VFeB₃ in Cmcm | DFT (r2SCAN) | ε2^inter(0.5 eV) 35 | ε2^inter(0.75 eV) 32 | ε2^inter(1 eV) 38 | ε2^inter(1.25 eV) 36 | ε2^inter(1.5 eV) 31 | ε2^inter(2 eV) 24
La2CuZn in P4/mmm | DFT (r2SCAN) | ε2^inter(0.5 eV) 63 | ε2^inter(0.75 eV) 35 | ε2^inter(1 eV) 23 | ε2^inter(1.25 eV) 23 | ε2^inter(1.5 eV) 22 | ε2^inter(2 eV) 18
HfNbRu2 in Fm-3m | DFT (r2SCAN) | ε2^inter(3 eV) 26 | ε2^inter(5 eV) 13
LaAg₄Ga₂ in Cmmm | DFT (r2SCAN) | ε2^inter(0.5 eV) 89 | ε2^inter(0.75 eV) 48 | ε2^inter(1 eV) 26 | ε2^inter(1.25 eV) 20 | ε2^inter(1.5 eV) 19 | ε2^inter(2 eV) 16
La₂Ni₄GaAl in P-3m1 | DFT (r2SCAN) | ε2^inter(3 eV) 11 | ε2^inter(5 eV) 6.9
Sr₂SnGe₂ in P4/mbm | DFT (r2SCAN) | ε2^inter(3 eV) 7.5 | ε2^inter(5 eV) 5.9
ZrNbPd14 in P4/mmm | DFT (r2SCAN) | ε2^inter(3 eV) 18 | ε2^inter(5 eV) 6.2
Sc₂TiRh₅Si₂ in P4/mbm | DFT (r2SCAN) | ε2^inter(0.5 eV) 45 | ε2^inter(0.75 eV) 37 | ε2^inter(1 eV) 24 | ε2^inter(1.25 eV) 23 | ε2^inter(1.5 eV) 18 | ε2^inter(2 eV) 17